| crystal | symmetry | functional | remark | result |
|---|---|---|---|---|
| HfMnNi2Be2 | No. 65 | r²SCAN | - | total magnetic moment 3.05 μB per formula unit |
| TbAgAl3 | No. 119 | r2SCAN+rVV10 | 4f moments left out | total magnetic moment 0.00 μB per formula unit |
| Cu7S4 | No. 1 | r²SCAN | - | magnetic moment 0.00 μB per formula unit |
| SrBiNbO5 | No. 14 | r²SCAN | - | net magnetic moment 0.00 μB/formula unit |
| NbSe | No. 166 | r²SCAN | the magnetic order is undecided | magnetic moment 0.00 μB/formula unit |
| Pt5CdSi | P4/mmm | r²SCAN | - | total spin moment 0.00 μB per formula unit |
| Ca4NCl5 | C2/m | r2SCAN+rVV10 | - | magnetic moment 0.00 μB per formula unit |
| Li5ON | No. 160 | HSE | - | total magnetic moment 0.00 μB per formula unit |
| Mg8GeSb | No. 99 | vdW-DF-cx | - | magnetic moment per formula unit 0.00 μB |
| Cs2UO4 | I4/mmm | GGA-PBE | - | magnetic moment 0.00 μB per formula unit |
| Cd4ZnS5 | R3m | r2SCAN+rVV10 | - | magnetic moment per formula unit 0.00 μB |
| Zn5O4 | Pc | r²SCAN | - | total magnetic moment 0.00 μB per formula unit |
| YAl2SbS6 | No. 6 | r2SCAN+rVV10 | - | total magnetic moment 0.00 μB per formula unit |
| MgOsF6 | No. 148 | r²SCAN | the magnetic order is undecided | magnetic moment 2.0 μB per formula unit |
| Cs2NpF6 | No. 164 | r²SCAN | - | total magnetic moment 0.00 μB per formula unit |
| Rh2PtBe4 | No. 139 | r2SCAN+rVV10 | - | total magnetic moment 0.00 μB per formula unit |
| CsNaBe2O3 | No. 2 | r2SCAN+rVV10 | - | magnetic moment 0.00 μB per formula unit |
| LiPd4H3 | No. 71 | r²SCAN | - | net moment per formula unit 0.00 μB |
| CoPdPt14 | Amm2 | r²SCAN | - | magnetic moment 0.00 μB per formula unit |
| Gd2Co2Al | No. 71 | r²SCAN | - | net magnetic moment 13.0 μB per formula unit |
| Er4WN4 | I4/m | r²SCAN | 4f moments left out; the magnetic order is undecided | total spin moment 0.00 μB per formula unit |
| MgRu2Te5 | No. 36 | r2SCAN+rVV10 | - | magnetic moment per formula unit 0.00 μB |
| AuGaSe2 | Ibam | r2SCAN+rVV10 | - | magnetic moment 0.00 μB per formula unit |
| Np2Ir3Al | No. 194 | r²SCAN | - | magnetic moment 0.00 μB per formula unit |